First-principles data

P63mc AlN(0001)A on P63/mmc K3Bi(0001)
functional: r²SCAN+rVV10 with HSE06 band edges
valence band offset ΔE_v (positive if lower in K3Bi): -1.63 eV
conduction band offset ΔE_c (positive if lower in K3Bi): 3.85 eV

Ga4Al3P3As4 in Imm2
functional: SevenNet-0 (machine-learned potential)
formation energy from the elements: -0.5 eV atom⁻¹

ullmannite-type BiIrSe
functional: r²SCAN with spin–orbit coupling
remark: The undoped crystal's own electrons and holes change the coefficient by 10 μV/K or more up to 10¹⁸ per cm³ at 600 K and up to 10¹⁹ at 900 K, and the second set's often at heavier doping and lower temperature too. Those values hang on the gap, and on giving electrons and holes the same relaxation time. r2SCAN usually makes a gap too narrow. HSE06 gives these bands a gap of 1.00 eV
intrinsic σ/τ at room temperature: 1.8e-05 ×10¹⁸ per Ω m s
intrinsic σ/τ at 600 K: 0.026 ×10¹⁸ per Ω m s
intrinsic σ/τ at 900 K: 0.37 ×10¹⁸ per Ω m s

PbGeO4 in I-4m2
functional: PET-OMat-S (machine-learned potential)
mean atomic volume: 14 Å³ per atom

CsNdS2 in R-3m, holes
functional: r²SCAN with spin–orbit coupling
Seebeck coefficient α for a doping density of 1e+18/cm³ at room temperature: 536 μV/K
Seebeck coefficient α for a doping density of 1e+19/cm³ at room temperature: 343 μV/K
Seebeck coefficient α for a doping density of 1e+20/cm³ at room temperature: 179 μV/K
Seebeck coefficient α for a doping density of 1e+21/cm³ at room temperature: 92 μV/K

C3H5N9 in P-1, under 3 GPa pressure
functional: r²SCAN+D3(BJ)
effective mass of electrons: 1.77 m0

cubic perovskite rubidium nickel fluoride
functional: r²SCAN+U
net spin moment: 0.0 μB per atom
measured: RbNiF3 (6H, P63/mmc): saturation moment per atom = 0.152 μB

BiPS4 in P21/c
functional: r²SCAN+rVV10 shifted to the HSE06 gap
refractive index at 589 nm nearly normal to the bc plane: 2.71
index of refraction for b-polarized light (589 nm): 2.93
refractive index at 7° from [001] at a wavelength of 589 nm: 3.04

PdPt2Bi2 in R-3m
functional: r2SCAN meta-GGA
Fermi-level density of states g(E_F) in the presence of SOC: 0.43 per eV per atom

MgMn6Sn6 in P6/mmm, point defect Si_Sn (site 1 of 3), 5.56% Si doping
functional: GGA-PBEsol
DOS within ~0.4 eV of E_F: 0.609 states/eV per atom
DOS spin polarization near E_F: -28.27 %
total spin moment m_s of the cell: 39.13 μB
largest single-site spin moment (m_max): 2.308 μB

BaAl2Te4 in Cccm
functional: PET-OMAD-S (machine-learned potential)
formation energy from the elements: -0.9 eV atom⁻¹

LaMg6Cu2 in P4/mmm
functional: r2SCAN meta-GGA
intensity reflection coefficient at 450 nm: 77 %
intensity reflection coefficient at 550 nm: 79 %
intensity reflection coefficient at 633 nm: 76 %
intensity reflection coefficient at 650 nm: 76 %

TlMnPuS3 in P2_1/m
functional: r²SCAN+rVV10 shifted to the HSE06 gap
calculated absorption onset relative to the band gap: 0.40 eV
lowest photon energy with direct absorption coefficient α_dir ≥ 10 μm⁻¹: 3.10 eV
direct absorption coefficient at 589 nm: 0.00 per μm
ideal solar cell efficiency η (thickness L = 0.5 μm, direct absorption): 10.4 %

RhGeSb in P21/c
functional: r2SCAN meta-GGA
formation energy from the elements: -0.4 eV atom⁻¹

Mn2Au3Al in P4mm, point defect V_Al^{0}, 24-atom host supercell, chemical potentials taken from the elemental phases
functional: GGA-PBEsol
E_f: 1.1 eV

Y2SbTe in Fd-3m
functional: OFR2
remark: doubtful: it includes the strain energy of another functional's geometry
E − E(R-3m ordering): -0.114 meV per atom